Calculated properties

DFT (r2SCAN) gives tin-119 Mössbauer spectra of Zn2Ga8Sn (space group Cmmm, no. 65) an isomer shift against CaSnO3 or SnO2 (Sn) of 2.88 mm/s, a quadrupole splitting (Sn) of -0.26 mm/s, a field gradient Vzz (Sn) of 3.07 ×10²¹ V/m² and a field gradient's asymmetry (Sn) of 0.27.

HSE06 + spin-orbit coupling predicts that positive charge carriers (holes) in trisilver arsenate (space group P-43n, no. 218) has a Seebeck coefficient at 600 K (doping 1e+18 per cm³) of 748 μV/K, a Seebeck coefficient at 600 K (doping 1e+19 per cm³) of 550 μV/K, a Seebeck coefficient at 600 K (doping 1e+20 per cm³) of 353 μV/K and a Seebeck coefficient at 600 K (doping 1e+21 per cm³) of 164 μV/K.

PET-OMat-S (machine-learned potential) predicts that Ag2CdSiS2Se2 (space group C2) (-0.8% uniaxial strain along [010]) has a volume of 24.5 Å³/atom.

DFT (r2SCAN) predicts that Sr7H12At2 (space group P-6) has a hole mass (in the ab plane) of 5.8 m_e and a hole mass (along c) of 0.90 m_e.

DFT (r2SCAN) gives LaTiVO6 (space group P3, no. 143) a nearest neighbours (V–O) of 1.75 Å, a nearest neighbours (Ti–O) of 1.84 Å and a nearest neighbours (La–O) of 2.39 Å.

DFT (r2SCAN) predicts that TiRuIrPt (space group Pmmm, no. 47) has a nearest neighbours (Ir–Pt) of 2.72 Å and a nearest neighbours (Ti–Ru) of 2.72 Å.

DFT (r2SCAN) predicts that Ca3Rh6Ge5 (space group Pmmn, no. 59) has a nearest neighbours (Rh–Ge) of 2.39 Å, a nearest neighbours (Ca–Ge) of 2.95 Å and a nearest neighbours (Ca–Rh) of 3.03 Å.

DFT (r2SCAN) predicts that VWMo2 (space group P4/mmm, no. 123) has a bulk modulus of 266 GPa.

HSE06+D3 predicts that ordered GaBr2I0.5Cl0.5 (space group Cm, no. 8) has a mean distance from the Ga site to its 6 nearest neighbours of 2.550 Å.

hybrid DFT (HSE06) gives an As vacancy in diarsenic triselenide (space group P-1, no. 2) (Wyckoff 2i, at 0.06 0.13 0.16 in direct coordinates) (remark: further charges may be stable; From another starting structure this defect rearranged the whole cell, so a lower form exists, its energies are upper limits, and its levels may be wrong) a transition level above valence band (+1/-1) of 0.66 eV, a transition level below conduction band (+1/-1) of 1.24 eV, a transition level above valence band (-1/-3) of 1.86 eV and a transition level below conduction band (-1/-3) of 0.04 eV.

hybrid DFT (HSE06) predicts that the C–H complex (C_N–H_i) in disilicon dinitride oxide (space group Cmc21, no. 36) has a net spin moment (charge 0) of 0 μB.

r2SCAN+rVV10 gives Fm-3m Pt(111) on P63/mmc AgCoO2(0001) (remark: this method failed a lab check: work of separation) a work of separation of 2.63 J/m².

DFT (r2SCAN) gives SrIrGe (space group P63/mmc, no. 194) an interband ε2 (3 eV) of 8.4 and an interband ε2 (5 eV) of 4.3.

DFT (r2SCAN) gives Mg2Ge (space group P-62m) a states at the Fermi level per eV per atom of its element (Ge 4s) of 0.007 and a states at the Fermi level per eV per atom of its element (Ge 4p) of 0.23.

r2SCAN+U predicts that MgAl2VO6 (space group P1) has a computed band gap of 1.40 eV.

DFT (r2SCAN) predicts that Hf2Mn2Ga (space group P4/mbm, no. 127) has an electrons per atom (filled shells, Hf 5d) of 3.1, a band centre from the Fermi level (filled shells, Hf 5d) of -2.20 eV, an electrons per atom (filled shells, Mn 3d) of 5.7, a band centre from the Fermi level (filled shells, Mn 3d) of -2.52 eV, an electrons per atom (filled shells, Ga 4s) of 1.2 and a band centre from the Fermi level (filled shells, Ga 4s) of -6.96 eV.

DFT (r2SCAN) predicts that Rb6Si2O7 (space group P21/c, no. 14) has a rms displacement at 298 K (O, a) of 0.134 Å, a rms displacement at 298 K (O, b) of 0.120 Å and a rms displacement at 298 K (O, c) of 0.137 Å.

DFT (r2SCAN) gives TaNbSi2N6 (space group Pmc21) a density of 5.89 g/cm³, an energy above competing phases of 84 meV/atom and a cohesive energy of 6.39 eV/atom.

r2SCAN + spin-orbit coupling gives CrNi5Rh6 (space group Cmmm) a magnetic anisotropy constant of 2.03 MJ/m³, a magnetic anisotropy energy of 0.32 meV per magnetic atom, a magnetic anisotropy field of 11 T, a magnetic hardness parameter of 3.33, a bound on the energy product of 46 kJ/m³ and a spin magnetisation of 0.48 T.

r2SCAN+rVV10 gives Sn4As2P (space group I-42m, no. 121) a shear modulus of 6.1 GPa, a Young's modulus of 17.6 GPa, a Poisson ratio of 0.43, a density of 5.64 g/cm³, a hydrostatic bulk modulus of 38.5 GPa and a universal anisotropy index of 2.5.

DFT (r2SCAN) gives Sc4AlN3 (space group P63/mmc, no. 194) a unscreened plasma energy of free electrons of 3.70 eV, a least unscreened plasma energy over polarisations of 1.00 eV, a lowest plasmon of 13.38 eV, a sunlight absorbed by an opaque piece of 54 %, a daylight through a 10 nm film of 52 % and a width of hyperbolic range of 0.35 eV.

DFT (r2SCAN) gives the Y 3d core level of LaY7O12 (space group I212121, no. 24) (reference: yttrium, in space group 194) a binding energy from the valence band top of 154.75 eV, a binding energy shift of -1.05 eV, an initial state part of the shift of -3.47 eV and a screening part of the shift of 2.43 eV.

DFT (r2SCAN) gives Zr3NiO (space group Cmcm) (+2.25% biaxial strain in the (010) plane) a computed band gap of 0.00 eV.

r2SCAN+rVV10 gives Si0.8B0.2O0.71N0.8 glass (remark: a learned potential made the glass; the cells have voids) an electronic dielectric constant of 3.06 and a static dielectric constant of 5.85.